Calculated properties

| compound | symmetry | system | measured | functional | theoretical band gap [eV] |
|---|---|---|---|---|---|
| Ni9Ge2S2 | I-4m2 | - | - | hybrid DFT (HSE06) | 0.00 |
| Ba2Ag3In6 | P-62m | (10-10) surface, 22.3 Å film | - | DFT (PBEsol) | 0.00 |
| AgTaF6 | P42/mcm | - | - | HISS+SOC | 6.30 |
| BaLa2CdO5 | I4/mcm | - | - | hybrid DFT (HSE06) | 4.28 |
| NbPt9Zn2 | P4/mmm | - | - | DFT (r2SCAN) | 0.00 |
| AuIn3As2Te2 | P-4m2 | at p = 8 GPa | - | PBEsol+D4 | 0.00 |
| InAl2P2As | P63mc | - | - | MGGAC | 1.70 |
| rock-salt SrO | Fm-3m | +2.4% (110) biaxial strain | unstrained SrO (rock-salt, Fm-3m): band gap = 5.9 eV | DFT-LDA | 3.09 |
| filled skutterudite NpFe4P12 | - | - | - | hybrid DFT (HSE06) | 0.63 |
| K4YAc3O8 | R-3m | - | - | hybrid DFT (HSE06) | 4.44 |
| BaGaAl | P4/nmm | (100) slab, film 11.1 angstroms in thickness | - | N12-SX | 0.00 |
| NaLi4NBr2 | R-3m | (11-20) surface, 5.7 Å film | - | HSE12s | 2.40 |